First-principles data

r²SCAN gives Sr3Ga2NbO9 [No. 164] an E_hull of 57 meV/atom, a cohesive energy per atom of 5.58 eV atom⁻¹, an electronic density of states at the Fermi level N(EF) of 0.21 per eV per atom, an unenhanced Sommerfeld coefficient γ of 7.2 mJ/(mol K²) and a theoretical density of 5.81 g/cm³.
r²SCAN predicts that VWPd4 [No. 123] has an E_hull of 48 meV/atom, a cohesive energy per atom of 5.00 eV atom⁻¹, an electronic density of states at the Fermi level N(EF) of 0.61 per eV per atom, an unenhanced Sommerfeld coefficient γ of 8.64 mJ/(mol K²), a theoretical density of 12.35 g/cm³ and a formation energy per atom including spin-orbit coupling of -0.151 eV atom⁻¹.